{"compound": "GaRu", "space_group": "Pm3̄m", "system": "lattice parameters set to RuSi values", "method": "PBEsol", "avg. NN distance r_NN [Å]": 2.520, "average Ga-site bond length (8 nearest neighbors) [Å]": 2.520}
{"compound": "NiAg", "space_group": "R-3m", "system": "(10-10) surface, 4.7 Å film", "method": "PBEsol", "avg. NN distance r_NN [Å]": 2.441, "slab thickness between the outermost nuclei [Å]": 3.888, "minimum interatomic distance [Å]": 2.298}
{"compound": "NbHf₃O₈", "space_group": "I4̄2m", "system": "uniaxial strain ∥ [001]: -1.5%, transverse dimensions constant", "method": "PBE", "avg. NN distance r_NN [Å]": 2.046, "distance from niobium to the closest atom in its first coordination shell [Å]": 1.996, "largest Nb–ligand distance in the first coordination shell [Å]": 1.996}
{"compound": "molybdomenite (PbSeO₃)", "system": "free-standing 2D crystal, thickness of 2 layers", "method": "rVV10", "avg. NN distance r_NN [Å]": 1.872, "vertical distance between the top and bottom atoms [Å]": 7.261, "mean interlayer d-spacing [Å]": 4.219}
{"compound": "ordered Ta₀.₅Nb₀.₅N", "space_group": "P4/mmm", "system": "lattice parameters set to TaNbC₂ values", "method": "r2SCAN", "avg. NN distance r_NN [Å]": 2.229, "average N-site bond length (6 nearest neighbors) [Å]": 2.236}
{"compound": "W₂TaMo", "space_group": "P4/mmm", "system": "lattice parameters set to TiTaW₂ values", "method": "PBEsol", "avg. NN distance r_NN [Å]": 2.753, "average Mo-site bond length (8 nearest neighbors) [Å]": 2.753}
{"compound": "GaInSb₂N₄", "space_group": "I4̄", "system": "lattice parameters set to InGaAl₂N₄ values", "method": "PBEsol", "avg. NN distance r_NN [Å]": 1.890, "average Sb-site bond length (4 nearest neighbors) [Å]": 2.045}
{"compound": "NbC", "space_group": "P63/mmc", "system": "on the lattice of NbN", "method": "PBEsol", "avg. NN distance r_NN [Å]": 2.194, "average C-site bond length (6 nearest neighbors) [Å]": 2.194}
{"compound": "epsilon-FeSi", "system": "(001) face, 4.4 Å thin film", "method": "r2SCAN", "avg. NN distance r_NN [Å]": 2.320, "slab thickness between the outermost nuclei [Å]": 3.163, "minimum interatomic distance [Å]": 2.281}
{"compound": "Nb₂WTa", "space_group": "Fm3̄m", "system": "lattice parameters set to TaWMo₂ values", "method": "PBEsol", "avg. NN distance r_NN [Å]": 2.742, "average Nb-site bond length (8 nearest neighbors) [Å]": 2.742}
{"compound": "Ga₂CuIr", "space_group": "P4/mmm", "system": "lattice parameters set to IrCuAl₂ values", "method": "r2SCAN", "avg. NN distance r_NN [Å]": 2.562, "average Ga-site bond length (8 nearest neighbors) [Å]": 2.577}
{"compound": "ferroelectric NaNO₂", "system": "(010) face, 5.4 Å thin film", "method": "r2SCAN", "avg. NN distance r_NN [Å]": 1.518, "slab thickness between the outermost nuclei [Å]": 4.812, "minimum interatomic distance [Å]": 1.237}